DFT results

Sc2Ni2Zn (Immm) by r2SCAN => plasma energy ħω_p 4.24 eV, vF,rms 4.27 ×10⁵ m/s, ρ0 × λ 12.5 ×10⁻¹⁶ Ω m², minimum plasma frequency 2.89 eV, maximum plasma energy ħω_p 5.75 eV, ρ × λ (best axis) 7.56 ×10⁻¹⁶ Ω m²